Simulation summary

- chalcopyrite ZnGeP₂, temperature: 300, bands: hse06, carriers: holes, doping: 19: AMSET (r²SCAN's bands fitted to HSE06's, with spin-orbit coupling) Seebeck coefficient calculated with AMSET at 300 K and a hole concentration of 10¹⁹ cm⁻³ 270 uV/K